Computed values

1. AsBi2S2 (C2/m): HSE06+SOC intrinsic S at room temperature along the principal axis with the smallest σ -35 μV K⁻¹, intrinsic S at T = 600 K along the principal axis with the smallest σ -25 μV K⁻¹, intrinsic S at T = 900 K along the principal axis with the smallest σ -34 μV K⁻¹
2. GeSb4Se4 (R-3m): r²SCAN+D4 ρ_calc 5.71 g/cc, decomposition energy (negative if stable) 44 meV per atom, electronic density of states at the Fermi level N(EF) 0.00 per eV per atom
3. AgMgPtZr (1 1 0) surface (F-43m), 4.6-Å-thick slab: HSE12s DOS within ~0.2 eV of EF 0.749 states/eV per atom
4. In5Mg7 (C2/m): DFT (r2SCAN) bare plasma frequency ωpl 6.22 eV, rms electron group velocity at EF 9.40 ×10⁵ m/s, ρ0λ product 13.0 ×10⁻¹⁶ Ω m², min. plasma freq. 5.82 eV, maximum plasma frequency 6.51 eV, ρλ product along the best axis 12.2 ×10⁻¹⁶ Ω m²
5. CdSe2Zn (Cm), vacancy on the Se sublattice (V(Se)), 2a (0.93, 0, 0.32): r²SCAN+rVV10 with HSE06 band edges (remark: further charges may be stable) (0/2+) thermodynamic transition level above the valence band edge 1.09 eV, (0/2+) thermodynamic transition level below the conduction band edge 0.76 eV
6. CoMgMo4O8 (F-43m): r²SCAN+U calculated E_gap 2.66 eV
7. V7Ni6 (R-3m): r²SCAN+SOC magnetocrystalline anisotropy coefficient 0.25 MJ/m³, MAE 0.061 meV per magnetic atom
8. Mn3AgAs (P-4m2): DFT (LDA) DOS within ~0.4 eV of EF 1.086 states/eV per atom, largest local spin magnetic moment μ_spin 2.982 μB
9. Pd2Pt3Rh2 (C2/m): DFT (r2SCAN) Rh atomic magnetic moment μ(Rh) 0.96 μB, Pd atomic magnetic moment μ(Pd) 0.39 μB
10. InPSr4 (P4/mmm): DFT (r2SCAN) ρλ along the worst axis 61.4 ×10⁻¹⁶ Ω m², current spin polarisation P 96 %
11. Y4HfN5 (I4): DFT (r2SCAN) wavelength of the dip in reflectivity 680 nm, dip reflectivity R_dip 2 %
12. tetragonal Pd4Se(100) grown on hexagonal Pt2Ge(10-10): r²SCAN+rVV10 interface separation energy 3.25 J m⁻², shortest nearest-neighbor distance across the interface 2.38 Å, contact potential difference (CPD) -0.29 eV
13. Ge0.09375Si0.90625/Ge0.46875Si0.53125 on Si(110): HSE06+SOC conduction band offset (second layer relative to the first layer) 0.083 eV, valence band offset (first layer relative to the second layer) -0.402 eV, calculated bandgap of the first layer 1.039 eV, calculated bandgap of the second layer 0.720 eV
14. BaRuO4 (P21/c): DFT (r2SCAN) formation energy -1.81 eV/atom
15. C18H16Cl2N2O10 (P-1): r²SCAN+SOC spin-splitting energy ΔE (VB) 0.00 meV, linear spin-splitting coefficient for holes 0.00 eV Å, SOC-induced conduction-band spin splitting 0.00 meV, k-linear conduction-band spin-splitting coefficient 0.00 eV Å
16. Hf6Co23 (Fm-3m): DFT (r2SCAN) volume 12.8 Å^3/atom
17. B3 magnesium sulphide: PBEsol, with HSE06's band energies relative contribution of acoustic modes to the resistivity of holes, to the nearest 5% 40 %, hole momentum relaxation time 8 fs, hole mobility along the highest-mobility axis (full matrix elements) 8 cm²/Vs, thermopower magnitude at a hole density of 10¹⁸ cm⁻³ from the same model 630 μV K⁻¹, density of states effective mass m*d of holes from HSE06 bands 3.52 m₀, weighted hole mobility μ(m*_DOS/me)^(3/2) 55 cm²/Vs
18. AlCr5Si4 (P4/mmm): PBEsol+SOC DOS within ~0.2 eV of EF 0.947 states/eV per atom, largest local spin magnetic moment μ_spin 1.959 μB, maximum absolute local orbital moment 0.009 μB
19. tetragonal WSi2(001) grown on cubic Ir3Ge7(100): r²SCAN+rVV10 interface separation energy 2.65 J m⁻², shortest nearest-neighbor distance across the interface 2.37 Å, contact potential difference (CPD) -0.0466 eV
20. FeRhTi2 (P4/mmm): DFT (r2SCAN) wavelength of the dip in reflectivity 490 nm, dip reflectivity R_dip 47 %
21. Sr2Pt4Sn3As (P-4m2): DFT (r2SCAN) calculated band gap with SOC 0.00 eV
22. AgCl9Mn2Tl3 (P-3m1): r²SCAN+U+rVV10 bare plasma frequency ωpl 1.73 eV, rms electron group velocity at EF 4.69 ×10⁵ m/s, ρ0λ product 80.7 ×10⁻¹⁶ Ω m², min. plasma freq. 1.71 eV, maximum plasma frequency 1.76 eV, ρλ product along the best axis 75.0 ×10⁻¹⁶ Ω m²
23. Ge5S4Se (C2/m): DFT (r2SCAN) bulk modulus 54 GPa
24. Ga9Ir2Sc3 (Immm): DFT (r2SCAN) L* (CIELAB colour) 80, CIELAB red-green coordinate a* -2, CIELAB b* (+ yellow, − blue) 3, CIE 1976 a,b chroma 4
25. amorphous Hf65Nb35 oxide: DFT (r2SCAN) (remark: a learned potential made the glass) εs 21.015
26. Ba2N2O12Si6Sr (P-3), T = 600 K: DFT (r2SCAN) κL 1.9 W/m·K, lattice contribution to thermal conductivity in the isotopically pure limit 1.9 W/m·K, lattice thermal conductivity κL for 100 nm grains 1.7 W/m·K, phononic thermal diffusivity 0.71 mm²/s, isochoric heat capacity Cv 2.65 MJ/(m³ K), anharmonic linewidth/frequency (heat-capacity-weighted, %) 3.5
27. Ba2YHfO6 (Fm-3m): DFT (r2SCAN) bare plasma frequency ωpl 1.89 eV, rms electron group velocity at EF 2.04 ×10⁵ m/s, ρ0λ product 29.1 ×10⁻¹⁶ Ω m², current spin polarisation P -100 %
28. GaMg2N4Sb (Pmn21), T = 600 K: DFT (r2SCAN) κL 27 W/m·K, lattice contribution to thermal conductivity in the isotopically pure limit 27 W/m·K, lattice thermal conductivity κL for 100 nm grains 13 W/m·K, phononic thermal diffusivity 9.2 mm²/s, isochoric heat capacity Cv 2.93 MJ/(m³ K), anharmonic linewidth/frequency (heat-capacity-weighted, %) 1.0
29. Cl2I4NaU (C2): r²SCAN+U Vzz(Na) -0.27 ×10²¹ V/m², sodium electric field gradient (EFG) asymmetry parameter 0.46, unsigned quadrupole coupling constant (QCC) of Na 0.688 MHz, Na NQR frequency ν_NQR (highest line) 0.356 MHz, Vzz(Cl) 6.28 ×10²¹ V/m², chlorine electric field gradient (EFG) asymmetry parameter 0.10
30. Ag2AlPdSc4 (R-3m): DFT (r2SCAN) DOS at EF 0.73 per eV per atom
31. AlP0.9375As0.0625/GaP0.6875As0.3125 on GaP0.6875As0.3125(001): HSE06+SOC conduction band offset (second layer relative to the first layer) 0.641 eV, valence band offset (first layer relative to the second layer) -0.745 eV, calculated bandgap of the first layer 2.160 eV, calculated bandgap of the second layer 2.056 eV
32. Ga2S2Te (I41md), vacancy on the Te sublattice (V(Te)): r²SCAN+rVV10 with HSE06 band edges (remark: further charges may be stable) emission linewidth at room temperature for hole capture by the -1 charge state 0.39 eV